Calculated properties

brownmillerite Sr$_2$In$_2$O$_5$ was studied in DFT-r2SCAN, where its energy above the convex hull equals 46 meV atom⁻¹, its E$_{coh}$ equals 4.87 eV per atom and its theoretical density equals 5.73 g cm⁻³.
Within r2SCAN+rVV10, Fr5NaI6 [C2/m] is found to have an energy above the convex hull of 78 meV atom⁻¹, a theoretical density of 4.83 g cm⁻³ and an energy of formation including the spin-orbit interaction of -1.610 eV per atom.
Within r2SCAN+rVV10, RbCu$_2$PuBr$_6$ [R$\bar{3}$] is found to have an energy above the convex hull of 101 meV atom⁻¹, an E$_{coh}$ of 3.41 eV per atom, a theoretical density of 4.43 g cm⁻³ and an energy of formation including the spin-orbit interaction of -1.223 eV per atom.
NaLi$_2$PuBr$_8$ [P$\bar{1}$] was studied in r2SCAN+rVV10, where its energy above the convex hull equals 100 meV atom⁻¹, its E$_{coh}$ equals 3.11 eV per atom, its theoretical density equals 4.30 g cm⁻³ and its energy of formation including the spin-orbit interaction equals -1.466 eV per atom.
Within r2SCAN+rVV10, Cs2Y2USe6 [#12] is found to have an energy above the convex hull of 0.0 meV atom⁻¹, an E$_{coh}$ of 4.86 eV per atom, a theoretical density of 5.04 g cm⁻³ and an energy of formation including the spin-orbit interaction of -1.914 eV per atom.
Within r2SCAN+rVV10, C$_{13}$H$_{16}$N$_4$O$_3$ [P$\bar{1}$] is found to have an energy above the convex hull of 218 meV atom⁻¹, an E$_{coh}$ of 4.79 eV per atom and a theoretical density of 1.44 g cm⁻³.
Cs$_2$HgBr$_3$Cl [Immm] was studied in r2SCAN+rVV10, where its energy above the convex hull equals 8 meV atom⁻¹, its E$_{coh}$ equals 2.67 eV per atom, its theoretical density equals 4.70 g cm⁻³ and its energy of formation including the spin-orbit interaction equals -1.510 eV per atom.
Li$_6$MnV$_3$(PO$_4$)$_6$ [P1] was studied in r2SCAN+U, where its energy above the convex hull equals 21 meV atom⁻¹ and its theoretical density equals 2.99 g cm⁻³.
Within r2SCAN+rVV10, KY$_3$Ag$_2$Se$_6$ [C2/m] is found to have an energy above the convex hull of 58 meV atom⁻¹, an E$_{coh}$ of 4.62 eV per atom and a theoretical density of 5.37 g cm⁻³.
CoMn$_2$Br$_6$ [C2/m] was studied in r2SCAN+U+rVV10, where its energy above the convex hull equals 60 meV atom⁻¹ and its theoretical density equals 4.56 g cm⁻³.
C15H9NO4S [P-1] was studied in r2SCAN+rVV10, where its energy above the convex hull equals 210 meV atom⁻¹, its E$_{coh}$ equals 5.45 eV per atom and its theoretical density equals 1.62 g cm⁻³.
Within DFT-r2SCAN, Tm(HCO$_2$)$_3$ [R3m] (remark: 4f levels left out) is found to have an energy above the convex hull of 132 meV atom⁻¹ and a theoretical density of 4.26 g cm⁻³.
C$_7$H$_9$NO$_2$S [P1] was studied in r2SCAN+rVV10, where its energy above the convex hull equals 191 meV atom⁻¹, its E$_{coh}$ equals 4.68 eV per atom and its theoretical density equals 1.52 g cm⁻³.
Within r2SCAN+rVV10, C$_{12}$H$_{14}$CdCl$_4$N$_2$ [P2$_1$/c] is found to have an energy above the convex hull of 135 meV atom⁻¹, an E$_{coh}$ of 4.60 eV per atom and a theoretical density of 1.93 g cm⁻³.
Zn2V3O8 [C2/m] was studied in r2SCAN+U, where its energy above the convex hull equals 46 meV atom⁻¹ and its theoretical density equals 4.94 g cm⁻³.
Within r2SCAN+rVV10, Cs$_8$Sb$_2$Te [Immm] is found to have an energy above the convex hull of 5 meV atom⁻¹, an E$_{coh}$ of 2.06 eV per atom, a theoretical density of 4.36 g cm⁻³ and an energy of formation including the spin-orbit interaction of -0.759 eV per atom.
C12H12BrIO2 [P-1] was studied in r2SCAN+rVV10, where its energy above the convex hull equals 215 meV atom⁻¹, its E$_{coh}$ equals 4.74 eV per atom, its theoretical density equals 2.06 g cm⁻³ and its energy of formation including the spin-orbit interaction equals -0.131 eV per atom.
Ca2SnRuO6 [P21/c] was studied in DFT-r2SCAN, where its energy above the convex hull equals 39 meV atom⁻¹, its E$_{coh}$ equals 5.33 eV per atom, its theoretical density equals 5.51 g cm⁻³ and its energy of formation including the spin-orbit interaction equals -2.247 eV per atom.
PaO$_2$F [P3m1] was studied in DFT-r2SCAN, where its energy above the convex hull equals 58 meV atom⁻¹, its E$_{coh}$ equals 7.10 eV per atom, its theoretical density equals 8.18 g cm⁻³ and its energy of formation including the spin-orbit interaction equals -3.890 eV per atom.
RbPbPO$_4$ [P2$_1$/m] was studied in DFT-r2SCAN, where its energy above the convex hull equals 19 meV atom⁻¹, its E$_{coh}$ equals 4.81 eV per atom, its theoretical density equals 5.04 g cm⁻³ and its energy of formation including the spin-orbit interaction equals -2.151 eV per atom.
Li$_2$Ga$_3$VO$_8$ [P1] was studied in DFT-r2SCAN, where its energy above the convex hull equals 110 meV atom⁻¹, its E$_{coh}$ equals 4.99 eV per atom and its theoretical density equals 3.69 g cm⁻³.
Within DFT-r2SCAN, Li$_4$ZnTeO$_6$ [C2] is found to have an energy above the convex hull of 0.0 meV atom⁻¹, an E$_{coh}$ of 4.13 eV per atom, a theoretical density of 4.72 g cm⁻³ and an energy of formation including the spin-orbit interaction of -1.865 eV per atom.
Within r2SCAN+U, SrFeO$_2$Cl [C2/m] is found to have an energy above the convex hull of 19 meV atom⁻¹ and a theoretical density of 3.89 g cm⁻³.
Within DFT-r2SCAN, Na$_4$Pa$_3$TaN$_8$ [R$\bar{3}$m] is found to have an energy above the convex hull of 44 meV atom⁻¹, an E$_{coh}$ of 5.67 eV per atom, a theoretical density of 7.67 g cm⁻³ and an energy of formation including the spin-orbit interaction of -1.329 eV per atom.
Within r2SCAN+rVV10, Rb2ReI2Br4 [I4/m] is found to have an energy above the convex hull of 9 meV atom⁻¹, an E$_{coh}$ of 3.14 eV per atom, a theoretical density of 4.98 g cm⁻³ and an energy of formation including the spin-orbit interaction of -1.068 eV per atom.
Pr$_2$Hf$_2$O$_5$S$_2$ [I4/mmm] was studied in DFT-r2SCAN (remark: 4f levels left out), where its energy above the convex hull equals 0.0 meV atom⁻¹, its theoretical density equals 6.75 g cm⁻³ and its energy of formation including the spin-orbit interaction equals -3.378 eV per atom.
RbAcCuO$_3$ [C2/m] was studied in DFT-r2SCAN, where its energy above the convex hull equals 13 meV atom⁻¹, its E$_{coh}$ equals 4.92 eV per atom, its theoretical density equals 6.81 g cm⁻³ and its energy of formation including the spin-orbit interaction equals -2.139 eV per atom.
Within DFT-r2SCAN, Ba$_2$Sr$_8$Ni [P$\bar{1}$] is found to have an energy above the convex hull of 15 meV atom⁻¹, an E$_{coh}$ of 2.10 eV per atom and a theoretical density of 2.93 g cm⁻³.
C$_{16}$H$_{10}$BrNO$_4$ [P$\bar{1}$] was studied in r2SCAN+rVV10, where its energy above the convex hull equals 417 meV atom⁻¹, its E$_{coh}$ equals 5.20 eV per atom and its theoretical density equals 1.80 g cm⁻³.
Within DFT-r2SCAN, BiMgGa$_2$O$_6$ [C2/c] is found to have an energy above the convex hull of 118 meV atom⁻¹, an E$_{coh}$ of 4.56 eV per atom, a theoretical density of 6.23 g cm⁻³ and an energy of formation including the spin-orbit interaction of -1.840 eV per atom.
Within r2SCAN+U+rVV10, ZnMn2Br6 [C2/c] is found to have an energy above the convex hull of 68 meV atom⁻¹ and a theoretical density of 4.36 g cm⁻³.
Rb$_2$NaUF$_8$ [I$\bar{4}$m2] was studied in r2SCAN+U, where its energy above the convex hull equals 44 meV atom⁻¹ and its theoretical density equals 4.63 g cm⁻³.